Computed values

We ran r2SCAN + spin-orbit coupling on conduction electrons in Bi3AsSe3 (P2_1/m) (remark: The undoped crystal's own electrons and holes change the coefficient by 10 μV/K or more up to 10¹⁹ per cm³ at 300 K, up to 10¹⁹ at 600 K and up to 10²⁰ at 900 K, and the second set's often at heavier doping and lower temperature too. Those values hang on the gap, and on giving electrons and holes the same relaxation time. r2SCAN usually makes a gap too narrow. HSE06 gives these bands a gap of 0.04 eV) and found that its peak τ-scaled power factor σS²/τ at 300 K is 9.8 ×10¹⁰ W/(m K² s), its peak τ-scaled power factor σS²/τ at 600 K is 30 ×10¹⁰ W/(m K² s) and its peak τ-scaled power factor σS²/τ at 900 K is 54 ×10¹⁰ W/(m K² s).

We ran HSE06 + spin-orbit coupling on hole-type charge carriers in Hf2RuPdSb2 (I-42d) and found that its peak τ-scaled power factor σS²/τ at 300 K is 14 ×10¹⁰ W/(m K² s), its peak τ-scaled power factor σS²/τ at 600 K is 41 ×10¹⁰ W/(m K² s) and its peak τ-scaled power factor σS²/τ at 900 K is 75 ×10¹⁰ W/(m K² s).

We ran HSE06 + spin-orbit coupling on hole-type charge carriers in ZnBeTe2 (Pmn2_1) and found that its maximum S²σ/τ at 300 K for abs(S) ≥ 100 μV/K is 5.3 ×10¹⁰ W/(m K² s).

When holes in Cu2HgSiTe3S (Cm) is calculated with HSE06 + spin-orbit coupling, the maximum S²σ/τ at 300 K for abs(S) ≥ 100 μV/K is 3.2 ×10¹⁰ W/(m K² s) and the maximum S²σ/τ at 600 K for abs(S) ≥ 100 μV/K is 25 ×10¹⁰ W/(m K² s).

When hole-type charge carriers in GaAl2Sb3 (Cc) is calculated with r2SCAN + spin-orbit coupling (remark: The undoped crystal's own electrons and holes change the coefficient by 10 μV/K or more up to 10¹⁸ per cm³ at 900 K, and the second set's often at heavier doping and lower temperature too. Those values hang on the gap, and on giving electrons and holes the same relaxation time. r2SCAN usually makes a gap too narrow. HSE06 gives these bands a gap of 1.35 eV), the maximum S²σ/τ at 600 K for abs(S) ≥ 100 μV/K is 16 ×10¹⁰ W/(m K² s) and the maximum S²σ/τ at 900 K for abs(S) ≥ 100 μV/K is 33 ×10¹⁰ W/(m K² s).

We ran HSE06 + spin-orbit coupling on conduction electrons in 1T-HfTe2 (P-3m1) and found that its peak τ-scaled power factor σS²/τ at 300 K is 12 ×10¹⁰ W/(m K² s), its peak τ-scaled power factor σS²/τ at 600 K is 33 ×10¹⁰ W/(m K² s) and its peak τ-scaled power factor σS²/τ at 900 K is 51 ×10¹⁰ W/(m K² s).

When conduction electrons in tetragonal CsAgCl2 is calculated with r2SCAN + spin-orbit coupling, the peak τ-scaled power factor σS²/τ at 300 K is 2.5 ×10¹⁰ W/(m K² s), the peak τ-scaled power factor σS²/τ at 600 K is 6.8 ×10¹⁰ W/(m K² s) and the peak τ-scaled power factor σS²/τ at 900 K is 12 ×10¹⁰ W/(m K² s).

When conduction electrons in K2CdPb (Cmcm) is calculated with r2SCAN + spin-orbit coupling (remark: The undoped crystal's own electrons and holes change the coefficient by 10 μV/K or more up to 10¹⁸ per cm³ at 300 K, up to 10¹⁹ at 600 K and up to 10²⁰ at 900 K, and the second set's often at heavier doping and lower temperature too. Those values hang on the gap, and on giving electrons and holes the same relaxation time. r2SCAN usually makes a gap too narrow. HSE06 gives these bands a gap of 0.36 eV), the maximum S²σ/τ at 300 K for abs(S) ≥ 100 μV/K is 7.6 ×10¹⁰ W/(m K² s).

We ran r2SCAN + spin-orbit coupling on hole-type charge carriers in AuSnAs (C2) (remark: The undoped crystal's own electrons and holes change the coefficient by 10 μV/K or more up to 10¹⁹ per cm³ at 300 K, up to 10²⁰ at 600 K and up to 10²⁰ at 900 K, and the second set's often at heavier doping and lower temperature too. Those values, of which some even have their sign reversed, hang on the gap, and on giving electrons and holes the same relaxation time. r2SCAN usually makes a gap too narrow. HSE06 gives these bands a gap of 0.14 eV) and found that its maximum S²σ/τ at 300 K for abs(S) ≥ 100 μV/K is 9.7 ×10¹⁰ W/(m K² s) and its maximum S²σ/τ at 600 K for abs(S) ≥ 100 μV/K is 35 ×10¹⁰ W/(m K² s).

We ran HSE06 + spin-orbit coupling on conduction electrons in arsenolamprite (As) and found that its maximum S²σ/τ at 300 K for abs(S) ≥ 100 μV/K is 3.4 ×10¹⁰ W/(m K² s) and its maximum S²σ/τ at 600 K for abs(S) ≥ 100 μV/K is 31 ×10¹⁰ W/(m K² s).

When hole-type charge carriers in orthorhombic Sr2Ge (Pnma) is calculated with HSE06 + spin-orbit coupling, the peak τ-scaled power factor σS²/τ at 300 K is 8.8 ×10¹⁰ W/(m K² s), the peak τ-scaled power factor σS²/τ at 600 K is 17 ×10¹⁰ W/(m K² s) and the peak τ-scaled power factor σS²/τ at 900 K is 24 ×10¹⁰ W/(m K² s).

When hole-type charge carriers in ordered Cd0.5Zn0.5Te (R3m) is calculated with r2SCAN + spin-orbit coupling, the maximum S²σ/τ at 300 K for abs(S) ≥ 100 μV/K is 4.9 ×10¹⁰ W/(m K² s).

We ran HSE06 + spin-orbit coupling on electrons in SrLaAl3O7 (Cmm2) and found that its peak τ-scaled power factor σS²/τ at 300 K is 2.8 ×10¹⁰ W/(m K² s), its peak τ-scaled power factor σS²/τ at 600 K is 8.7 ×10¹⁰ W/(m K² s) and its peak τ-scaled power factor σS²/τ at 900 K is 16 ×10¹⁰ W/(m K² s).

When conduction electrons in Sr2GaNbO6 (I4/m) is calculated with HSE06 + spin-orbit coupling, the peak τ-scaled power factor σS²/τ at 300 K is 23 ×10¹⁰ W/(m K² s), the peak τ-scaled power factor σS²/τ at 600 K is 50 ×10¹⁰ W/(m K² s) and the peak τ-scaled power factor σS²/τ at 900 K is 60 ×10¹⁰ W/(m K² s).

We ran HSE06 + spin-orbit coupling on hole-type charge carriers in Ag3Cu3P2S8 (P1) and found that its peak τ-scaled power factor σS²/τ at 300 K is 5.6 ×10¹⁰ W/(m K² s), its peak τ-scaled power factor σS²/τ at 600 K is 18 ×10¹⁰ W/(m K² s) and its peak τ-scaled power factor σS²/τ at 900 K is 30 ×10¹⁰ W/(m K² s).

When hole-type charge carriers in Ca2Bi2O5 (P-1) is calculated with r2SCAN + spin-orbit coupling (remark: The holes are so heavy that they may hop rather than move in bands, which the calculation assumes), the peak τ-scaled power factor σS²/τ at 300 K is 3.9 ×10¹⁰ W/(m K² s), the peak τ-scaled power factor σS²/τ at 600 K is 4.4 ×10¹⁰ W/(m K² s) and the peak τ-scaled power factor σS²/τ at 900 K is 4.0 ×10¹⁰ W/(m K² s).

We ran r2SCAN + spin-orbit coupling on electrons in Ba2Zn2P2O (C2/m) and found that its peak τ-scaled power factor σS²/τ at 300 K is 3.5 ×10¹⁰ W/(m K² s), its peak τ-scaled power factor σS²/τ at 600 K is 9.4 ×10¹⁰ W/(m K² s) and its peak τ-scaled power factor σS²/τ at 900 K is 17 ×10¹⁰ W/(m K² s).

When conduction electrons in Y2ZrO5 (Pnma) is calculated with HSE06 + spin-orbit coupling, the peak τ-scaled power factor σS²/τ at 300 K is 3.6 ×10¹⁰ W/(m K² s), the peak τ-scaled power factor σS²/τ at 600 K is 10 ×10¹⁰ W/(m K² s) and the peak τ-scaled power factor σS²/τ at 900 K is 19 ×10¹⁰ W/(m K² s).

When hole-type charge carriers in BaAg2Hg2O4 (P4/nbm) is calculated with HSE06 + spin-orbit coupling, the peak τ-scaled power factor σS²/τ at 300 K is 5.6 ×10¹⁰ W/(m K² s), the peak τ-scaled power factor σS²/τ at 600 K is 16 ×10¹⁰ W/(m K² s) and the peak τ-scaled power factor σS²/τ at 900 K is 28 ×10¹⁰ W/(m K² s).

When conduction electrons in Zr2Pt2AlSb (I-42d) is calculated with HSE06 + spin-orbit coupling, the peak τ-scaled power factor σS²/τ at 300 K is 12 ×10¹⁰ W/(m K² s), the peak τ-scaled power factor σS²/τ at 600 K is 30 ×10¹⁰ W/(m K² s) and the peak τ-scaled power factor σS²/τ at 900 K is 51 ×10¹⁰ W/(m K² s).

We ran r2SCAN + spin-orbit coupling on hole-type charge carriers in MgBe2Se3 (Cc) and found that its peak τ-scaled power factor σS²/τ at 300 K is 8.2 ×10¹⁰ W/(m K² s), its peak τ-scaled power factor σS²/τ at 600 K is 25 ×10¹⁰ W/(m K² s) and its peak τ-scaled power factor σS²/τ at 900 K is 41 ×10¹⁰ W/(m K² s).

When hole-type charge carriers in Be2(BO3)F (R-3c) is calculated with HSE06 + spin-orbit coupling, the peak τ-scaled power factor σS²/τ at 300 K is 13 ×10¹⁰ W/(m K² s), the peak τ-scaled power factor σS²/τ at 600 K is 32 ×10¹⁰ W/(m K² s) and the peak τ-scaled power factor σS²/τ at 900 K is 45 ×10¹⁰ W/(m K² s).

We ran r2SCAN + spin-orbit coupling on hole-type charge carriers in Ca3(AsO4)2 (R-3m) and found that its peak τ-scaled power factor σS²/τ at 300 K is 20 ×10¹⁰ W/(m K² s), its peak τ-scaled power factor σS²/τ at 600 K is 35 ×10¹⁰ W/(m K² s) and its peak τ-scaled power factor σS²/τ at 900 K is 40 ×10¹⁰ W/(m K² s).

When electrons in KMgAsO4·6H2O (Pmn21) is calculated with r2SCAN + spin-orbit coupling, the peak τ-scaled power factor σS²/τ at 300 K is 3.0 ×10¹⁰ W/(m K² s), the peak τ-scaled power factor σS²/τ at 600 K is 8.3 ×10¹⁰ W/(m K² s) and the peak τ-scaled power factor σS²/τ at 900 K is 15 ×10¹⁰ W/(m K² s).

We ran HSE06 + spin-orbit coupling on hole-type charge carriers in trigonal Ge2Sb2Te5 and found that its peak τ-scaled power factor σS²/τ at 300 K is 14 ×10¹⁰ W/(m K² s), its peak τ-scaled power factor σS²/τ at 600 K is 16 ×10¹⁰ W/(m K² s) and its peak τ-scaled power factor σS²/τ at 900 K is 10 ×10¹⁰ W/(m K² s).

When electrons in hexagonal Na3Bi (P63/mmc) is calculated with HSE06 + spin-orbit coupling, the peak τ-scaled power factor σS²/τ at 300 K is 0.97 ×10¹⁰ W/(m K² s), the peak τ-scaled power factor σS²/τ at 600 K is 2.5 ×10¹⁰ W/(m K² s) and the peak τ-scaled power factor σS²/τ at 900 K is 4.9 ×10¹⁰ W/(m K² s).

We ran HSE06 + spin-orbit coupling on hole-type charge carriers in CaAu2GeSe4 (I222) and found that its peak τ-scaled power factor σS²/τ at 300 K is 3.9 ×10¹⁰ W/(m K² s), its peak τ-scaled power factor σS²/τ at 600 K is 9.7 ×10¹⁰ W/(m K² s) and its peak τ-scaled power factor σS²/τ at 900 K is 16 ×10¹⁰ W/(m K² s).

When hole-type charge carriers in LaZnSbO (P4/nmm) is calculated with HSE06 + spin-orbit coupling, the peak τ-scaled power factor σS²/τ at 300 K is 7.2 ×10¹⁰ W/(m K² s), the peak τ-scaled power factor σS²/τ at 600 K is 25 ×10¹⁰ W/(m K² s) and the peak τ-scaled power factor σS²/τ at 900 K is 46 ×10¹⁰ W/(m K² s).

We ran r2SCAN + spin-orbit coupling on electrons in La2S3 (Pnma) and found that its peak τ-scaled power factor σS²/τ at 300 K is 2.9 ×10¹⁰ W/(m K² s), its peak τ-scaled power factor σS²/τ at 600 K is 7.5 ×10¹⁰ W/(m K² s) and its peak τ-scaled power factor σS²/τ at 900 K is 13 ×10¹⁰ W/(m K² s).

We ran r2SCAN + spin-orbit coupling on hole-type charge carriers in HfTi2Pt4Sb4 (I-42m) (remark: The undoped crystal's own electrons and holes change the coefficient by 10 μV/K or more up to 10¹⁹ per cm³ at 900 K, and the second set's often at heavier doping and lower temperature too. Those values hang on the gap, and on giving electrons and holes the same relaxation time. HSE06 gives these bands a gap of 1.36 eV) and found that its maximum S²σ/τ at 300 K for abs(S) ≥ 100 μV/K is 15 ×10¹⁰ W/(m K² s).

We ran HSE06 + spin-orbit coupling on hole-type charge carriers in RbLaO2 (R-3m) and found that its peak τ-scaled power factor σS²/τ at 300 K is 26 ×10¹⁰ W/(m K² s), its peak τ-scaled power factor σS²/τ at 600 K is 43 ×10¹⁰ W/(m K² s) and its peak τ-scaled power factor σS²/τ at 900 K is 48 ×10¹⁰ W/(m K² s).

We ran HSE06 + spin-orbit coupling on hole-type charge carriers in HP-KB3O5 (remark: The holes are so heavy that they may hop rather than move in bands, which the calculation assumes) and found that its peak τ-scaled power factor σS²/τ at 300 K is 7.6 ×10¹⁰ W/(m K² s), its peak τ-scaled power factor σS²/τ at 600 K is 8.8 ×10¹⁰ W/(m K² s) and its peak τ-scaled power factor σS²/τ at 900 K is 8.5 ×10¹⁰ W/(m K² s).